At the vdW-DF3-opt1 level, tetragonal Ti2MoPd [P4/mmm, tetragonal] shows a unit cell volume (4 atoms) of 61.32 Å³ and a volume per atom of 15.33 Å³.
At the r2SCAN0 level, weissbergite (TlSbS2) [P-1] shows a unit cell volume of 448.8 Å³, a number of formula units Z of 4 and a volume per atom of 28.05 Å³.
At the DFT (PBEsol) level, tetragonal AlHf2NbO8 [I-4, tetragonal] shows a unit cell volume (Z = 2) of 250.3 Å³.
According to PET-OMat-S+D3(BJ) (machine-learned potential), monoclinic BiSb3Te6 [Pm, monoclinic] has a unit cell volume of 324.6 Å³, a number of formula units Z of 1 and a volume per atom of 32.46 Å³.
At the DFT (r2SCAN) level, Ni4BeB [I422] shows a unit cell volume (Z = 2) of 106.0 Å³.
According to r2SCAN+rVV10, 2H-WTe2 [P63/mmc] has a unit cell volume (6 atoms) of 154.1 Å³.
According to DFT (PBE), CaAlSiH [P3m1] has a unit cell volume (4 atoms) of 69.92 Å³.
At the DFT (LDA) level, rhombohedral GeBi2Se2Te2 [R3m, rhombohedral] shows a unit cell volume (hexagonal axes, Z = 3) of 593.5 Å³.
At the DFT (r2SCAN) level, rhombohedral YMn3AlGa3O12 [R-3, rhombohedral] (remark: not the ground state) shows a unit cell volume (hexagonal axes, Z = 3) of 585.4 Å³ and a volume per atom of 9.757 Å³.
According to DFT (r2SCAN), tetragonal NbMo2SiN2 [P4mm, tetragonal] has a unit cell volume (Z = 1) of 73.54 Å³.
At the PET-OMat-S (machine-learned potential) level, tetragonal Cu4S3 [I4_1/amd, tetragonal] shows a unit cell volume of 543.1 Å³, a number of atoms in the cell of 28 and a volume per atom of 19.40 Å³.
At the DFT (r2SCAN) level, tetragonal Hf5MoRu4 [P4/mmm, tetragonal] shows a unit cell volume of 171.2 Å³ and a number of formula units Z of 1.
According to r2SCAN-L, monoclinic InAl4AsPSb3 [Cm, monoclinic] has a unit cell volume of 537.4 Å³ and a number of formula units Z of 2.
According to DFT (LDA), tetragonal Pb2CdBi2 [I4/mmm, tetragonal] has a unit cell volume (Z = 2) of 337.2 Å³ and a volume per atom of 33.72 Å³.
At the r2SCAN+rVV10 level, CsTa3Ni4Sb2 [P4/nmm] shows a unit cell volume of 450.6 Å³ and a number of atoms in the cell of 20.
According to r2SCAN+rVV10, ScZr2In [I4/mmm] has a unit cell volume of 178.2 Å³ and a number of atoms in the cell of 8.
At the DFT (LDA) level, TaCr2 [Fd-3m] shows a unit cell volume (Z = 8) of 314.3 Å³.
At the DFT (r2SCAN) level, trigonal Fe3Co3N2 [P321, trigonal] shows a unit cell volume (Z = 1) of 80.56 Å³.
At the HSE06+D3 level, monoclinic HfRuI4Br2 [C2/m, monoclinic] shows a unit cell volume (Z = 2) of 567.1 Å³ and a volume per atom of 35.44 Å³.
According to PET-OMat-S (machine-learned potential), hexagonal ordered Si0.5Sn0.5 [P6_3mc, hexagonal] has a unit cell volume (4 atoms) of 112.0 Å³.
According to r2SCAN+rVV10, triclinic ScIrSbTe5 [P1, triclinic] has a unit cell volume of 1381 Å³ and a number of atoms in the cell of 48.
According to hybrid DFT (HSE06), orthorhombic Bi2Se2Te [Immm, orthorhombic] has a unit cell volume of 345.4 Å³ and a number of atoms in the cell of 10.
At the r2SCAN+D3(BJ) level, monoclinic Mg3Pt7 [C2/m, monoclinic] shows a unit cell volume (20 atoms) of 300.7 Å³ and a volume per atom of 15.03 Å³.
According to DFT (r2SCAN), trigonal ordered Ba0.5Ca0.5CuAs [P-3m1, trigonal] has a unit cell volume (6 atoms) of 134.1 Å³.